Computed values

Q: What does DFT-r2SCAN give for TiSnF6(22-1) [#1] (remark: perhaps lowered by a distortion)?
A: The γ_surf is 0.22 J m-2.

Q: What does PET-MAD-S 1.6 (machine-learned potential) give for Zr2TiAl3 [#194]?
A: The polycrystalline shear modulus in the Voigt-Reuss-Hill approximation is 68.84 GPa, the aggregate Young's modulus Y (VRH) is 168.6 GPa, the C11 is 190.0 GPa, the C12 is 44.42 GPa, the C13 is 67.50 GPa and the C33 is 180.8 GPa.